Computed values

Formula, Symmetry, Case, Method, Remark, Metastable ε(+/0) − E_v [eV]
zinc-blende GaAs, F-43m, Cu on Ga's site next to Ga on As's site, DFT (r2SCAN), Cu_Ga–Ga_As can rearrange into a lower defect, 0.05